[HSE] K₂SrMg₂S₄ (potassium strontium magnesium sulfide) (C2/m, #12): volume of the unit cell (18 atoms) = 491.9 Å³
[GGA-PBEsol] Ba₂CaRuO₆ (barium calcium ruthenium oxide) (Fm3̄m, #225) (remark: not the ground state): volume of the unit cell (40 atoms) = 567.8 Å³
[MS-B86bl] Fe₂ZnSi (iron zinc silicide) (P4/mmm, #123): volume of the unit cell = 44.28 Å³, number of atoms in the cell = 4
[r2SCAN+rVV10] Na₂CuAs (sodium copper arsenide) (Cmcm, #63): volume of the unit cell = 323.8 Å³, number of formula units Z = 4